Computed values

TiTaC2 (space group R-3m) by MACE-MPA-0 (machine-learned potential) -> cell volume (hexagonal axes, 12 atoms) 128.0 Å³
AlCuSe2 (space group R3m) by SevenNet-0 (machine-learned potential) -> conventional cell volume (hexagonal axes, Z = 3) 269.0 Å³
La2BrCl2 (space group C2/m) by HSEsol -> cell volume 622.8 Å³, number of atoms in the cell 20
VTaHfC2 (space group C2) by r2SCAN+D3(BJ) -> unit cell volume 128.5 Å³, number of atoms in the cell 10
In2AlAs3 (space group I-4m2) by r²SCAN -> unit cell volume (Z = 2) 317.4 Å³
cubic BN by PET-OMAD-S (machine-learned potential) -> volume of the unit cell 46.84 Å³, number of formula units Z 4, volume per atom 5.855 Å³
CdZnSeTe (space group R3m) by SCAN+rVV10 -> volume of the unit cell (hexagonal axes) 337.2 Å³, number of formula units Z 3
Zr3Sb (space group Pm-3m) by BEEF-vdW -> volume of the conventional unit cell 88.88 Å³, number of formula units Z 1
BaRuAs2 (space group R-3m) by HSE -> unit cell volume (hexagonal axes) 266.0 Å³, number of formula units Z 3
CrMnKBr6 (space group Pc) by r2SCAN+U -> cell volume V (18 atoms) 516.6 Å³
Co3Ir (space group Cmc2_1) by GGA-PBE -> volume of the conventional unit cell (Z = 4) 191.3 Å³, volume per atom 11.96 Å³
Cr2NiAu (space group P4/mmm) by HSE (remark: doubtful) -> unit cell volume 61.31 Å³, number of atoms in the cell 4
Al4NAs2P (space group R3m) by GFN1-xTB (tight binding) -> unit cell volume (hexagonal axes, Z = 3) 460.6 Å³, volume per atom 19.19 Å³
Cs4F3Br (space group Pmmm) by SevenNet-l3i5 (machine-learned potential) -> unit cell volume 281.2 Å³, number of formula units Z 1
KRuF6 (space group R-3) by r²SCAN -> unit cell volume (hexagonal axes) 347.3 Å³, number of formula units Z 3
Cd4Au (space group I4/m) by GGA-PBEsol -> conventional cell volume (Z = 2) 194.2 Å³, volume per atom 19.42 Å³
Al2InNP2 (space group Pm) by GGA-PBEsol -> unit-cell volume (Z = 2) 217.8 Å³, volume per atom 18.15 Å³
NbZrHfPb3O9 (space group P3m1) by GGA-PBEsol -> unit cell volume 208.6 Å³, number of atoms in the cell 15
ZrCs2F4Cl2 (space group P4/mmm) by PET-MAD-S 1.6 (machine-learned potential) (remark: doubtful: it relaxed to a cell whose proportions differ from the given one's by over 8%) -> unit-cell volume 222.6 Å³, number of atoms in the cell 9, volume per atom 24.73 Å³
Sn2SeS (space group Cm) by r²SCAN -> unit cell volume 519.7 Å³, number of formula units Z 4
GaInLi2Te4 (space group I-4) by r2SCAN+rVV10 -> unit cell volume 497.1 Å³, number of formula units Z 2, volume per atom 31.07 Å³
Cu2Ni3Co3 (space group Pmm2) by PET-OMat-S (machine-learned potential) -> volume of the unit cell 88.53 Å³, number of atoms in the cell 8
K2TlAsBr6 (space group R3) by SevenNet-l3i5 (machine-learned potential) -> cell volume (hexagonal axes, 30 atoms) 1165 Å³
Sr3BaTe4 (space group Cmmm) by PET-MAD-S 1.6 (machine-learned potential) -> unit cell volume 623.9 Å³, number of formula units Z 2